DFT results

Task: estimate the r2SCAN result for Ir3LiMg2 [P-62m, no. 189].
Answer: calculated density 12.21 g/cm^3, crystal binding energy relative to isolated atoms 4.67 eV/atom and density of states at the Fermi level 0.63 per eV per atom

Task: estimate the HSE06 result for LaYbAlO4 [I4mm].
Answer: calculated energy band gap 0.99 eV

Q: What does r2SCAN give for LiSc2CCl2 [P-3m1]?
A: The calculated density is 3.13 g/cm^3, the formation energy ΔEcp relative to the most competing phases is 16 meV/atom, the crystal binding energy relative to isolated atoms is 4.91 eV/atom and the density of states at the Fermi level is 0.30 per eV per atom.

Q: What does PBE+D3(BJ) give for a two-dimensional crystal of Se2SnTe2Zr [P2/m, no. 10] (thickness of 2 layers)?
A: The cleavage energy is 0.39 J/m².

Task: estimate the PBE+D3(BJ) result for a sheet of Zn2PI (two layers, turned 180°, I over I).
Answer: adhesion energy between the two layers 0.320 J/m²

Q: What does r2SCAN+rVV10 give for As2ClMn2Rb3 [I4mm, no. 107]?
A: The E_form is -1.03 eV/atom.

Task: estimate the r2SCAN+rVV10 result for Ag2InGaS4 [I-4].
Answer: calculated density 4.83 g/cm^3, formation energy ΔEcp relative to the most competing phases 0 meV/atom and crystal binding energy relative to isolated atoms 3.63 eV/atom

Q: What does LDA give for Zn3CdTe4 [P-43m] (remark: doubtful: it includes the strain energy of another functional's geometry)?
A: The energy relative to the composition-weighted average of CdTe and ZnTe in their F-43m forms is 10.44 meV/atom.

Q: What does PBE give for AlC2Hf [R-3m, no. 166] (-1% (0001) biaxial strain)?
A: The density of states within about 0.2 eV of the Fermi energy is 0.534 states/eV per atom, the ⟨vF⟩ is 4.582 10⁵ m/s, the E(ε) − E(0) is 3.031 meV/atom and the average of the two in-plane principal stresses (tension taken as positive) is -4.199 GPa.

Task: estimate the vdW-DF-cx result for ordered Sn0.25Si0.75 [P3m1, no. 156] (-1.6% (0001) biaxial strain).
Answer: E(ε) − E(0) 6.699 meV/atom and average of the two in-plane principal stresses (tension taken as positive) -2.781 GPa

Q: What does HSE06@PBE give for half-Heusler HfPtGe [F-43m] (+2.4% uniaxial strain along [001])?
A: The calculated min. direct gap is 1.810 eV.

Task: estimate the r2SCAN result for LiScAuSi2 [I-4m2].
Answer: E_form -0.59 eV/atom

Task: estimate the r2SCAN result for Li4O6SiTi [Cm, no. 8].
Answer: calculated density 2.66 g/cm^3, formation energy ΔEcp relative to the most competing phases 38 meV/atom and crystal binding energy relative to isolated atoms 5.49 eV/atom

Task: estimate the PBEsol result for a (0001)-oriented film of gadolinium sesquioxide (with a thickness of about 12 Å).
Answer: CBM depth below vacuum 2.85 eV

Task: estimate the PBEsol result for Be2Ir [I4/mmm, no. 139].
Answer: ωln 27.4 meV, London penetration depth λL in the clean limit 39 nm, ξ_clean 3571 nm and product λ⟨ω²⟩ of EPC constant and mean square phonon frequency 628 meV²

Task: estimate the PBE result for AlPd4 [I4/m, no. 87].
Answer: compression modulus 167 GPa